{"compound": "IrCo3Ti4Sb4", "space_group": "P-43m", "method": "DFT-HSE06", "calculated energy band gap [eV]": 1.13}
{"compound": "ZnPdZrMg", "space_group": "F-43m", "system": "(110)-oriented surface, 18.3 Å film", "method": "TM", "calculated energy band gap [eV]": 0.00}